Calculated properties

Calculations on CuAgIrBr6 [R3, rhombohedral] (biaxially strained by +2.4% in the (0001) plane) with PBEsol+DMFT yield a linear specific heat coefficient γ of 29.655 mJ/(mol K²).

With r²SCAN, we obtain for ZrSnPt6 [Fm-3m, cubic] an average linear thermal expansion coefficient at 300 K of 10.70 ×10⁻⁶ K⁻¹, an average Grüneisen parameter at 300 K of 3.009, a C_p at 300 K of 200.56 J/(mol K) and an entropy at 298.15 K of 332.56 J/(mol K).